DFT results

[r2SCAN] AgBaGeMg2 (I4mm): basal-plane resistivity due to electron-phonon scattering at 300 K = 23.94 micro-ohm cm, phonon-limited resistivity along the c axis at 300 K = 21.31 micro-ohm cm, dimensionless electron–phonon coupling λel-ph = 0.300, electronic mean free path at T = 300 K = 8.879 nm